formula	symmetry	theory	remark	result
lithium copper indium sulfide (LiCuIn2S4)	I-4	r2SCAN	-	unit-cell volume 350.7 Å³; number of formula units Z 2; volume per atom 21.92 Å³
Sn3GeSi6	R3m	GFN1-xTB (tight binding)	-	cell volume V (hexagonal axes, 30 atoms) 745.0 Å³; volume per atom 24.83 Å³
intermetallic TiRhCu	C2/c	HSE06	-	unit cell volume (12 atoms) 166.0 Å³
double perovskite Ba2InNbO6	-	r2SCAN	-	conventional cell volume 573.2 Å³; number of formula units Z 4; volume per atom 14.33 Å³
LiHfS2	P63/mmc	rev-vdW-DF2	-	unit-cell volume (8 atoms) 136.1 Å³
intermetallic Ba13Au14Bi14	R-3m	r2SCAN	-	volume of the conventional unit cell (hexagonal axes) 4049 Å³; number of formula units Z 3; volume per atom 32.92 Å³
MnPdGe4	I4/mcm	PBE	-	cell volume V (24 atoms) 400.3 Å³; volume per atom 16.68 Å³
Hg7Cd24ZnSe32	P-43m	r2SCAN+rVV10	-	volume of the conventional unit cell 1812 Å³; number of formula units Z 1
intermetallic ZrIr2Au	P4/mmm	OFR2	-	volume of the unit cell 63.90 Å³; number of formula units Z 1; volume per atom 15.98 Å³
intermetallic W3ZnCd2Al6	Fmmm	PBEsol	doubtful: it relaxed to a cell whose proportions differ from the given one's by over 8%	unit cell volume 746.8 Å³; number of formula units Z 4; volume per atom 15.56 Å³
ScB5P6	Amm2	GFN1-xTB (tight binding)	-	unit cell volume 368.6 Å³; number of formula units Z 2
calcium zinc nitride (Ca6Zn2N)	Fm-3m	r2SCAN	-	unit cell volume (Z = 4) 986.8 Å³